Compound, Symmetry, System, Theory, Remark, Result
Pt2Cu3Zn3, Pmmm, -, TM, -, DOS near EF (about ±0.4 eV) 0.296 states/eV per atom
Sn3ZrS7Se, "Pm, No. 6", "ultrathin sheet, 1L", r²SCAN+D3(BJ), -, reciprocal of the direction-averaged inverse hole effective mass 0.315 m₀
Ti3O3N2, "Cm, No. 8", "Ti_i, atomic chemical potentials pinned by the products of host decomposition", r²SCAN with HSE06 band edges, -, "E_f(q = +3, EF = E_VBM) -4.66 eV"
Ga2Pd8B, "C2/m, No. 12", -, r2SCAN, -, mean Bader effective charge QB of Pd -0.20 e; mean Bader effective charge QB of Ga 0.67 e; mean Bader effective charge QB of B 0.25 e
TlCuBrI, P3m1, -, GW (G0W0@HSE06), -, calculated minimum direct energy gap 2.720 eV
AuCaAs, "P63/mmc, No. 194", -, HSE06, -, calculated band gap 0.00 eV
SnInLaSc, "F-43m, No. 216", -, PET-OMat-S (machine-learned potential), -, lowest zone-center optical phonon frequency (negative if imaginary) 104.2 cm-1
bilayer with Bi2Te3 on top of Sb2Te2Se, -, -, r²SCAN+rVV10, "unreliable, as it has next to no gap", interlayer binding energy 14.89 meV/Å^2; interlayer distance 3.561 angstrom
CsFeInH6, P312, -, r2SCAN, -, principal EFG component Vzz at the Cs site -17.4 ×10²¹ V/m²; η of the EFG at Cs 0.00; Cs quadrupolar coupling magnitude 1.44 MHz; max. NQR freq. (Cs) 0.309 MHz; principal EFG component Vzz at the Fe site 0.48 ×10²¹ V/m²; η of the EFG at Fe 0.00
MgSe1−xSx (x = 0.756), "F-43m, No. 216", random solid solution, r²SCAN+rVV10, -, mixing energy per atom (ΔE_mix) 4.2 meV/atom; Ω (regular solution model) 0.045 eV per shared site; mass per unit volume 2.41 g cm⁻³; relative volume of mixing ΔV_mix/V_Vegard -0.1 %
NiAs-type baria, -, (11-20)-plane biaxial strain: -0.8%, LDA, -, average volume per atom 19.4 A^3/atom
Cu2CaP4, "I4/mmm, No. 139", -, HSE06, -, heat of formation -0.34 eV/atom
a-Si0.55B0.36Zr0.09O1.82, -, -, r²SCAN+rVV10, a learned potential made the glass, dens. 2.30 g cm⁻³
Ti4C2AsSe, P-6m2, -, r2SCAN, -, principal EFG component Vzz at the C site 0.25 ×10²¹ V/m²; η of the EFG at C 0.00; principal EFG component Vzz at the As site -9.13 ×10²¹ V/m²; η of the EFG at As 0.00; As quadrupolar coupling magnitude 68.7 MHz; max. NQR freq. (As) 34.3 MHz
Au2CuLi, "P4/mmm, No. 123", -, r2SCAN, -, DOS at EF 0.25 per eV per atom
K4U5O21Te2, "P-1, No. 2", -, r2SCAN, -, electron effective mass mn* (density of states) 27 m₀; NC (300 K) 3.6e+21 cm⁻³; energy difference between the first and second conduction bands 0.00 eV; hole effective mass mp* 5.4 m₀; hole DOS effective mass 4.6 m₀; effective density of states in the valence band at 300 K 2.5e+20 cm⁻³